Computed values

Task: estimate the r²SCAN and r²SCAN+rVV10 result for Zn3In2Se6 (R3).
Answer: electronic permittivity 6.70, ionic permittivity 3.48, refractive index 2.59, birefringence 0.002, reflectance below the gap 0.196 and electronic polarisability 43.4 Å³ per formula unit